With r²SCAN+rVV10, we obtain for Zn(BF4)2 (zinc tetrafluoroborate) (C2/c) a frequency of the highest phonon mode of 1334 cm⁻¹, an ω_LO,max at Γ of 1334 cm⁻¹, a centroid of the phonon DOS of 447 cm⁻¹, a Debye temperature θ_D from the average phonon frequency of 857 K, a largest phonon DOS gap of 162 cm⁻¹ and an E_ZPE of 83.0 meV per atom.

With r²SCAN+rVV10, against HSE06's band edges, we obtain for a substitutional Ag impurity at the Cd site (Ag_{Cd}) in CdSiP2 (cadmium silicon phosphide) (I-42d) a depth of the deepest CTL from the closest band edge of 0.59 eV and an ionisation energy of the Ag acceptor (E_A − E_VBM) of 0.59 eV.

Calculations on YZn2MoO6 (I4_1/acd) with r²SCAN yield a mean atomic volume of 12 Å³/atom.

Calculations on Fr2Am3O6 (C2/m) with r²SCAN yield a shortest Am–O bond length of 2.30 Å and a shortest Fr–O bond length of 3.22 Å.

With r²SCAN, we obtain for Hf5NbN6 (C2/m) an ε_2^inter(3 eV) of 2.7 and an ε_2^inter(5 eV) of 2.9.

Calculations on Y2MnInC (P4/mmm) with r²SCAN yield an absorption cross section per unit volume of a small sphere in water from 400 to 700 nm of 16 μm²/μm³ and an absorption cross section per unit volume of a small sphere in water from 700 to 1350 nm of 5.6 μm²/μm³.

With r²SCAN, we obtain for TlErMo2O8 (P-3m1) an electron DOS effective mass of 4.8 m_e, an electron effective density of states (Nc) at 300 K of 2.6e+20 per cm³, a gap to the next-higher conduction band of 0.00 eV, a hole effective mass of 1.8 m_e, a m_h* (DOS) of 2.2 m_e and a N_v at 300 K of 8.3e+19 per cm³.

Calculations on C13H13AgN4O4S (P-1) with r²SCAN+rVV10 yield a calculated smallest direct gap of 2.96 eV.

Calculations on Zn6S5Te (Cm) (-1% uniaxial strain along [010]) with GGA-PBEsol yield a lowest zone-centre optic mode frequency (negative when imaginary) of 44.15 cm⁻¹.

Calculations on ScIn4Cl7 (C2/m) with r²SCAN+rVV10 yield a distance to the convex hull of 32 meV per atom, an energy of cohesion of 3.48 eV per atom and a crystal density of 3.65 g/cm³.

With HSE06, we obtain for D022 niobium trialuminide (I4/mmm) a near-Fermi-level density of states (DOS, window half-width ≈ 0.2 eV) of 0.118 states/eV per atom.

Calculations on a 2D form of Co2AsTe2 with r²SCAN+D3(BJ) yield a near-Fermi-level density of states (DOS, window half-width ≈ 0.2 eV) of 0.445 states/eV per atom.